We ran r2SCAN on RbLiZnO2 [P3m1] and found that its volume of the conventional unit cell is 67.34 Å³ and its number of atoms in the cell is 5.
When BaNi2P8 [Imm2] is calculated with r2SCAN, the unit cell volume is 433.8 Å³ and the number of atoms in the cell is 22.
When Pb2TiNbO6 [P4/mmm, no. 123] is calculated with PBE, the conventional cell volume is 130.8 Å³ and the number of atoms in the cell is 10.
When CaAlSiN3 [Cc] is calculated with BEEF-vdW, the cell volume V (Z = 4) is 286.3 Å³.
When Hf2NbTe6 [C2/m, no. 12] is calculated with rVV10, the cell volume is 553.5 Å³ and the number of formula units Z is 2.
When KGeICl2 [P2_1/m, no. 11] is calculated with r2SCAN+rVV10, the conventional cell volume (10 atoms) is 312.0 Å³ and the volume per atom is 31.20 Å³.
When In5Te6 [C2/m] is calculated with r2SCAN-L, the volume of the unit cell is 690.8 Å³ and the number of formula units Z is 2.
When ordered Si0.5Sn0.5 [R3m, no. 160] is calculated with PET-OMat-S (machine-learned potential), the unit cell volume (hexagonal axes, 42 atoms) is 1175 Å³.
When AlB2-type WB2 [P6/mmm] is calculated with revPBE, the unit cell volume is 26.78 Å³ and the number of atoms in the cell is 3.
We ran r2SCAN on AlB2-type LuSi2 and found that its cell volume is 54.03 Å³ and its number of atoms in the cell is 3.
We ran r2SCAN+rVV10 on AgIO4 [I4_1/a, no. 88] and found that its conventional cell volume is 331.4 Å³ and its number of formula units Z is 4.
We ran r2SCAN on ordered PbZnSe0.5Te1.5 [P-4m2, no. 115] and found that its volume of the conventional unit cell is 277.5 Å³ and its number of atoms in the cell is 8.
We ran MACE-MPA-0+D3(BJ) (machine-learned potential) on NaLi7O4 [Imm2, no. 44] and found that its unit cell volume is 240.6 Å³, its number of formula units Z is 2 and its volume per atom is 10.02 Å³.
We ran r2SCAN on TlAuCl2 [I4/mcm] and found that its cell volume V is 454.2 Å³ and its number of atoms in the cell is 16.
When YAu4Zn3 [R-3m, no. 166] is calculated with PBEsol, the conventional cell volume (hexagonal axes, Z = 3) is 420.3 Å³ and the volume per atom is 17.51 Å³.
We ran HISS on Ag2ZnGeSe2Te2 [C2, no. 5] and found that its unit cell volume (16 atoms) is 439.6 Å³.
We ran PET-OMAD-S (machine-learned potential) on HfGeSi2O8 [P3m1, no. 156] and found that its unit cell volume (Z = 1) is 247.9 Å³.
We ran PET-MAD-S 1.6 (machine-learned potential) on Rh3Cu7 [C2/m, no. 12] and found that its unit cell volume is 245.4 Å³ and its number of formula units Z is 2.
We ran SCAN on MnTiN2 [P2/c] and found that its volume of the conventional unit cell (8 atoms) is 79.76 Å³ and its volume per atom is 9.970 Å³.
When Rb2AuPO4 [Cc, no. 9] is calculated with r2SCAN, the unit-cell volume is 660.5 Å³, the number of formula units Z is 4 and the volume per atom is 20.64 Å³.
When ordered PbS0.25Se0.5Te0.25 [Pm, no. 6] is calculated with optB88-vdW, the conventional cell volume (8 atoms) is 256.4 Å³.
We ran r2SCAN on Rb2LiLaBi2 [P-4m2, no. 115] and found that its unit cell volume (Z = 1) is 246.0 Å³.
We ran r2SCAN+rVV10 on HgInSeI [P3m1, no. 156] and found that its unit cell volume (4 atoms) is 130.3 Å³.
When Hg3SeTe2 [P3m1, no. 156] is calculated with PET-OMAD-S (machine-learned potential), the conventional cell volume (Z = 1) is 196.1 Å³.